First-principles data

With r²SCAN, we obtain for IrRuY2 in P4/mmm a partial DOS of Y 4d states at EF per eV and Y atom of 0.27, a partial DOS of Ru 4d states at EF per eV and Ru atom of 0.43 and a partial DOS of Ir 5d states at EF per eV and Ir atom of 0.44.
Calculations on CeI8Sn2 in C2/m with r2SCAN+rVV10 yield a tin electric field gradient (Vzz) of -20.5 ×10²¹ V/m² and a Sn quadrupolar asymmetry parameter ηQ of 0.49.
Calculations on LaNi4Pt in Cmmm with r²SCAN yield a B0 of 158 GPa.
With r2SCAN+rVV10, we obtain for Br6Ge2Sr in P2_1/c a distance to the convex hull of 39 meV per atom, an atomisation energy per atom of 3.25 eV per atom and a ρ_calc of 3.95 g/cm³.
With r²SCAN, we obtain for In2Sr4Zn in R-3m a saturation magnetization of 0.062 T and a spin polarisation at the Fermi level of -22 %.
With r2SCAN+rVV10, we obtain for zinc telluride in Cmcm an average interband ε₂ between 800 and 2500 nm of 1.5.
With r²SCAN, we obtain for In2Rh in Fm-3m a lowest optical phonon frequency at Γ (imaginary shown as negative) of 142.3 cm^-1.
With r2SCAN+U+rVV10, we obtain for Br6CrTi in C2/c a chromium electric field gradient (Vzz) of 0.55 ×10²¹ V/m², a Cr quadrupolar asymmetry parameter ηQ of 0.01, an absolute value of eQV_zz/h at the chromium nucleus of 2.00 MHz, a highest NQR transition frequency for Cr of 0.999 MHz, a titanium electric field gradient (Vzz) of 8.33 ×10²¹ V/m² and a Ti quadrupolar asymmetry parameter ηQ of 0.18.
Calculations on silicon disulfide in C222_1 with r²SCAN yield a ρ_calc of 2.125 g/cm³, an average nearest-neighbor distance of 2.131 Å, an a of 5.435 Å, a unit-cell parameter b of 10.63 Å, a c of 9.980 Å and a mean S-site bond distance (CN = 2) of 2.137 Å. Measurements on SiS2 (orthorhombic, Ibam) find a density of 2.02 g/cm³.
Calculations on Rb2Se3 in Cmc21 with r2SCAN+rVV10 yield an ω_max of 252 cm^-1, a maximum longitudinal phonon frequency at the Gamma point of 252 cm^-1, an average phonon frequency of 101 cm^-1, a Debye temperature θD from the average phonon frequency of 193 K, a maximum phonon gap of 94 cm^-1 and a vibrational energy at 0 K of 18.7 meV per atom.
With r2SCAN+rVV10, we obtain for AgInZrBr6 in P-31c an average atomic basin volume of silver from Bader analysis of 20.2 Å^3, an average atomic basin volume of indium from Bader analysis of 30.2 Å^3, an average atomic basin volume of zirconium from Bader analysis of 12.9 Å^3 and an average atomic basin volume of bromine from Bader analysis of 37.7 Å^3.
Calculations on Mg4RhSn2 in Cmmm with r²SCAN yield a spectral width of the hyperbolic regime of 0.00 eV and an average interband ε₂ between 800 and 2500 nm of 22.